monoclinic Ce3Al by r2SCAN meta-GGA -> energy above the convex hull 10 meV/atom, cohesive energy 4.10 eV atom⁻¹, electronic DOS g(EF) 1.78 per eV per atom, Sommerfeld parameter γ from the bare DOS at EF 16.76 mJ/(mol K²), density ρ 7.04 g/cm³ [measured: Ce3Al (hexagonal, P63/mmc): density 6.342 g/cm³ (X-ray density); Ce3Al (α, Ni3Sn type, P63/mmc): Sommerfeld coefficient 255.2 mJ/(mol K²) (high-temperature value, above magnetic order, specific heat)]